formula & space group & method & remark & total magnetic moment [μB/formula unit] \\
\hline
intermetallic KAu2Zn3 & P6/mmm & r2SCAN & - & 0.00 \\
intermetallic Eu4PdPt3 & Pm & r2SCAN & - & 27.77 \\
intermetallic RePt4 & I4/m & r2SCAN & - & 0.00 \\
barium monoferrite (BaFe2S4) & I4/m & MS-PBEl & - & 0.00 \\
VSe2 (vanadium selenide) & R-3m & rVV10 & - & 0.77 \\
CsNaSe (cesium sodium selenide) & P4/nmm & r2SCAN & - & 0.00 \\
full-Heusler FeCo2Ge & - & PBE & - & 5.54 \\
FeSiP6 & C2/m & r2SCAN & - & 0.00 \\
LuNi2B2C & I4/mmm & r2SCAN & - & 0.00 \\
KLuMgSe3 (potassium lutetium magnesium selenide) & Cmcm & r2SCAN & - & 0.00 \\
intermetallic LiNi2Rh & Cmmm & r2SCAN & - & 1.39 \\
intermetallic TbGa2 & P6/mmm & r2SCAN & 4f moments left out & 0.00 \\
Hf2Ir2CoNiAl2 & P-4m2 & TM & other calculations of this phase find no net moment & 1.23 \\
MnF4 (manganese fluoride) & Pna21 & r2SCAN+U & - & 3.0 \\
KZr2Te3 (potassium zirconium telluride) & P-6m2 & r2SCAN & the magnetic order is undecided & 0.55 \\
LaNi12B6 (lanthanum nickel boride) & Cmc21 & r2SCAN+D3 & - & 0.00 \\